[HSE06 hybrid DFT] corundum-type Co2O3: B (HSE06) = 286 GPa, shear modulus (HSE06) = 183 GPa, Young's modulus E from the HSE06 hybrid functional = 453 GPa
[HSE06 hybrid DFT] SiPN3 in P21: B (HSE06) = 152 GPa, shear modulus (HSE06) = 117 GPa, Young's modulus E from the HSE06 hybrid functional = 280 GPa